Simulation summary

r2SCAN+rVV10 run on stannite-type Cu2ZnSiTe4, selenium on the copper site (Se_Cu), substituted fraction x = 1/10 (remark: doubtful: it includes the strain energy of another functional's geometry) finished: energy of substitution = 1.83 eV
SevenNet-l3i5 (machine-learned potential) run on Rh2CuAl8 [C2/m, monoclinic], silicon on the aluminum site (Si_Al) (13-fold site), substituted fraction x = 1/24 finished: energy of substitution = 0.51 eV